DFT results

* MoS3 (#74), -1% (001) biaxial strain: PBEsol lowest optical phonon at the zone centre (negative if imaginary) -160.6 cm⁻¹
* Cu4Si (#65): PBEsol lowest optical phonon at the zone centre (negative if imaginary) 77.94 cm⁻¹
* Pb4Bi2O (#139), lattice fixed to that of Ca4Bi2O: PBEsol lowest optical phonon at the zone centre (negative if imaginary) -173.5 cm⁻¹
* γ-TiCu (P4/nmm), +1.5% shear strain between [100] and [001]: EAM (force field) lowest optical phonon at the zone centre (negative if imaginary) 166.5 cm⁻¹
* Zr2WIn (#123): PBEsol lowest optical phonon at the zone centre (negative if imaginary) 119.5 cm⁻¹
* Ti5In (#189), (0001) biaxial strain, ε∥ = +1%, ε⊥ = 0: PBEsol lowest optical phonon at the zone centre (negative if imaginary) 115.9 cm⁻¹
* Ti4TaC4 (#87): HSE06 lowest optical phonon at the zone centre (negative if imaginary) 146.0 cm⁻¹
* Ruddlesden-Popper Ba2ZrO4 (#139): r2SCAN+D3(BJ) lowest optical phonon at the zone centre (negative if imaginary) 85.16 cm⁻¹, mean electronic relative permittivity 4.161, long-wavelength refractive index (mean over directions) 2.040, birefringence (extraordinary less ordinary index) 0.034
* In6GaAlSb8 (R3m): PBEsol lowest optical phonon at the zone centre (negative if imaginary) 18.55 cm⁻¹, mean lattice thermal conductivity at 300 K 8.145 W/(m K), lattice thermal conductivity across the c axis at 300 K 8.673 W/(m K), lattice thermal conductivity along the c axis at 300 K 7.090 W/(m K), mean lattice thermal conductivity at 300 K with a single isotope of each element 8.189 W/(m K)
* CaZnSeTe (#160): PET-MAD-S 1.6 (machine-learned potential) lowest optical phonon at the zone centre (negative if imaginary) 23.99 cm⁻¹
* SrCoO6Br (#149), uniaxial strain ε = -0.5% along [0001]: PBEsol lowest optical phonon at the zone centre (negative if imaginary) 126.3 cm⁻¹
* Mg2VO4 (#12): r²SCAN lowest optical phonon at the zone centre (negative if imaginary) 41.42 cm⁻¹
* Mg2As2S4BrCl (#8): B3LYP+SOC lowest optical phonon at the zone centre (negative if imaginary) 41.25 cm⁻¹
* Sn6CO2 (#162): PET-MAD-S 1.6 (machine-learned potential) (remark: doubtful: it relaxed to a cell whose proportions differ from the given one's by over 8%) lowest optical phonon at the zone centre (negative if imaginary) -292.8 cm⁻¹
* InAl4Sb5 (I-4m2): r²SCAN lowest optical phonon at the zone centre (negative if imaginary) 43.08 cm⁻¹, mean electronic relative permittivity 10.92, long-wavelength refractive index (mean over directions) 3.304
* CoSnO3 (#148): PBEsol lowest optical phonon at the zone centre (negative if imaginary) 130.1 cm⁻¹